Calculated properties

r2SCAN+rVV10 predicts that rhombohedral YBiSe3 (yttrium bismuth selenide) [R3m] has a volume of the conventional unit cell (hexagonal axes, 15 atoms) of 429.3 Å³. PET-OMAD-S (machine-learned potential) gives B4P2AsBi [Pmm2] a unit cell volume of 110.5 Å³ and a number of atoms in the cell of 8. DFT-r2SCAN predicts that La6In2O [Fm-3m] has a cell volume V (36 atoms) of 1083 Å³. DFT-PBEsol predicts that hexagonal BaPdO3 (barium palladium oxide) [P6_3mc] has a unit cell volume (Z = 2) of 148.1 Å³ and a volume per atom of 14.81 Å³.